## Mn3MoN4 [Pmn21]
r2SCAN results
unit-cell volume (Z = 2): 199.7 Å³